Simulation summary

Task: estimate the DFT-r2SCAN result for Mn2Sc2C3 in C2/m, No. 12.
Answer: cell volume V 164.4 Å³ and number of atoms in the cell 14